Calculated properties

According to r²SCAN+rVV10, CsSm2AgS4 (Cmcm, #63) has a mean energy of the filled sulfur 3p states measured from the valence band edge of -2.21 eV.

According to r²SCAN+rVV10, LaSeCl (Pnma, #62) has a mean energy of the filled chlorine 3p states measured from the valence band edge of -4.14 eV.

At the r²SCAN+rVV10 level, Lu4Po3S4 (C2/m) shows a mean energy of the filled sulfur 3p states measured from the valence band edge of -3.06 eV.

At the r²SCAN+rVV10 level, KAmGeS4 (P21) shows a mean energy of the filled germanium 4s states measured from the valence band edge of -10.17 eV, an electron occupation of the 4p subshell per germanium atom of 2.2, an electron occupation of the 3p subshell per sulfur atom of 4.6 and a mean energy of the filled sulfur 3p states measured from the valence band edge of -2.33 eV.